First-principles data

## BaMg₂Sn (No. 129)
r2SCAN meta-GGA results
unit cell volume (80 atoms): 2458 Å³

## A15 Nb₃Ir
B3LYP results
unit cell volume (8 atoms): 139.8 Å³

## Ta₂Ti₃NbW₈Cr₂ (No. 6)
r2SCAN meta-GGA results
unit cell volume (Z = 1): 251.8 Å³

## Ca2ZnN2 (I4/mmm)
DFT (PBEsol) results
unit cell volume: 157.1 Å³
number of formula units Z: 2

## Ba₅CrN₅ (No. 12)
r2SCAN+rVV10 results
unit cell volume (44 atoms): 1074 Å³
volume per atom: 24.41 Å³

## C₁₈H₁₀Cl₂N₂O₄ (No. 14)
r2SCAN+D3(BJ) results
unit cell volume: 717.5 Å³
number of atoms in the cell: 72
volume per atom: 9.965 Å³

## MoReS₄ (No. 6)
PBE+D3(BJ) results
unit cell volume: 101.8 Å³
number of formula units Z: 1

## V₇W₂Mo₂ (No. 12)
PET-OMat-S (machine-learned potential) results
unit cell volume (22 atoms): 315.3 Å³